- Tb2O2Te (I4/mmm): r²SCAN-L (remark: other calculations of this phase find no net moment) magnetic moment 12.0 μB/formula unit
- DyTl (Pm-3m): r²SCAN (remark: 4f moments left out) magnetic moment 0.00 μB/formula unit
- Os₂MnO₆ (P4₂/mnm): HSE (remark: the magnetic order is undecided) total spin moment 0.50 μB per formula unit
- FeLiCs₂Cl₆ (Fm-3m): PBEsol+SOC (remark: not the ground state) magnetic moment 5.00 μB/formula unit
- Ba₂SiSb₄ (C2/m): r²SCAN magnetic moment 0.00 μB per formula unit
- LiCuSi (Immm): r²SCAN magnetic moment per formula unit 0.00 μB
- Pb₃Ti₄Y₄Ge (I4mm): HSE03 (remark: another spin order may be lower) M_tot per f.u. 2.66 μB
- AuLuO₄ (Cmmm): r²SCAN+rVV10 magnetic moment 0.00 μB per formula unit
- Co₂TiZr (Fm-3m): OFR2 total magnetic moment 1.89 μB/formula unit
- InY₂Ge₂ (Cmmm): r²SCAN M_tot per f.u. 0.00 μB
- beta-SiB₃: r²SCAN M_tot per f.u. 0.00 μB
- URh2Si2 (P4/nmm): r²SCAN (remark: other calculations of this phase find no net moment) net magnetic moment 2.56 μB per formula unit